Calculated properties

## hafnon (hafnium(IV) silicate), La(Hf)-Si(Hf) complex
HSE06 results
defect magnetic moment μ in the q = +2 state: 3 μ_B
defect magnetic moment μ in the q = 0 state: 1 μ_B
defect magnetic moment μ in the q = -1 state: 0 μ_B
defect magnetic moment μ in the q = -2 state: 1 μ_B
defect magnetic moment μ in the q = -3 state: 0 μ_B

## c-diindium trioxide, Sn(In)-V(In) complex
HSE06 results
remark: the host may rearrange around Sn_In–v_In(+2)
defect magnetic moment μ in the q = +2 state: 2 μ_B

## c-elemental silicon, Se(Si)-O(i) complex
HSE06 results
defect magnetic moment μ in the q = +2 state: 0 μ_B
defect magnetic moment μ in the q = +1 state: 1 μ_B
defect magnetic moment μ in the q = 0 state: 0 μ_B

## 4H-carborundum (P6_3mc, hexagonal), Al(Si)-V(Si) complex
HSE06 results
remark: Al_Si–v_Si can rearrange into a lower defect; another spin is within 0.1 eV
defect magnetic moment μ in the q = -3 state: 2 μ_B

## α-gallium mononitride, Fe(Ga)-Sc(Ga) complex
HSE06 results
defect magnetic moment μ in the q = +1 state: 4 μ_B
defect magnetic moment μ in the q = 0 state: 5 μ_B
defect magnetic moment μ in the q = -1 state: 4 μ_B

## monoclinic hafnium(IV) oxide (P2_1/c, monoclinic), V(O)-V(O) complex
HSE06 results
defect magnetic moment μ in the q = -3 state: 1 μ_B

## cubic indium monophosphide (F-43m, cubic), O(P)-H(i) complex
HSE06 results
defect magnetic moment μ in the q = +2 state: 0 μ_B

## monoclinic zirconium(IV) oxide (P2_1/c, monoclinic), F(O)-N(O) complex
HSE06 results
remark: F_O–N_O(+5) may not be converged
defect magnetic moment μ in the q = +5 state: 1 μ_B

## α-quartz SiO2 (P3221), N on O's site next to N on O's site
HSE06 results
defect magnetic moment μ in the q = +1 state: 1 μ_B
defect magnetic moment μ in the q = -1 state: 1 μ_B
defect magnetic moment μ in the q = -2 state: 0 μ_B

## ZrSiO4 (I41/amd), P on Si's site next to P on Si's site
HSE06 results
defect magnetic moment μ in the q = +2 state: 0 μ_B
defect magnetic moment μ in the q = 0 state: 0 μ_B
defect magnetic moment μ in the q = -2 state: 0 μ_B

## wurtzite aluminium nitride, Be(Al)-C(N) complex
HSE06 results
remark: Be_Al–C_N(+4) may not be converged
defect magnetic moment μ in the q = +4 state: 0 μ_B

## diamond-cubic germanium (Fd-3m, cubic), V(Ge)-O(i) complex
HSE06 results
defect magnetic moment μ in the q = 0 state: 0 μ_B
defect magnetic moment μ in the q = -1 state: 1 μ_B
defect magnetic moment μ in the q = -2 state: 0 μ_B